IrNi₂Cr (Pmm2) was studied in r2SCAN, where its states at Fermi level with spin-orbit coupling equals 0.95 per eV per atom and its cohesive energy with spin-orbit coupling equals 4.80 eV/atom.
Within PET-OMat-S (machine-learned potential), Al₇Ba₂Si (P-4m2) is found to have a lowest optical phonon at the zone centre (negative if imaginary) of 52.19 cm⁻¹.